LDA gives Li2Pb2S3 in C2/m (remark: doubtful: it relaxed to a cell whose proportions differ from the given one's by over 8%) a unit cell volume (Z = 2) of 295.2 Å³.
PBEsol gives Lu4S3O4 in Amm2 a unit cell volume of 341.5 Å³ and a number of atoms in the cell of 22.
r2SCAN predicts that BaLa2NiO5 in I4/mcm has a volume of the conventional unit cell (36 atoms) of 549.7 Å³.
rev-vdW-DF2 predicts that CdSc2InN in P4/mmm has a volume of the unit cell of 90.92 Å³ and a number of formula units Z of 1.
HSE06 predicts that rhombohedral BiAlO3 in R3c has a unit-cell volume (hexagonal axes) of 333.0 Å³ and a number of formula units Z of 6.
PBEsol predicts that Ta7Co6 in R-3m has a unit cell volume (hexagonal axes) of 540.0 Å³ and a number of atoms in the cell of 39.
r2SCAN predicts that BaSrCaSeO6 in F-43m has a cell volume V of 536.3 Å³ and a number of formula units Z of 4.
PBEsol predicts that ZrAgPb in I4/mmm has a volume of the conventional unit cell of 257.6 Å³ and a number of formula units Z of 4.